Computed values

crystal	symmetry	system	functional	result
La₂MgSnO₆	No. 148	hole carriers	HSE06+SOC	maximum PF/τ at 300 K 40 ×10¹⁰ W/(m K² s); maximum PF/τ at 600 K 55 ×10¹⁰ W/(m K² s); maximum PF/τ at 900 K 62 ×10¹⁰ W/(m K² s)
LaPd2In	P63/mmc	(10-10) surface, ending in LaPd2 over LaPd2 and, on the other side, ending in 2 In over LaPd2	r2SCAN	averaged surface energy E_surf 1.20 J m-2; isotropic part of the mean tensile surface stress 1.2 N/m
Li₈InO₆	No. 148	-	r2SCAN	λ_dip (reflectance) 690 nm; dip reflectance 1 %
SrGa2Al	Pnma	-	r2SCAN	modulus of rigidity (G) 42.6 GPa; E 102 GPa; transverse contraction ratio 0.20; mass density 4.63 g/cm³; bulk modulus 55.9 GPa; universal anisotropy index A^U 0.23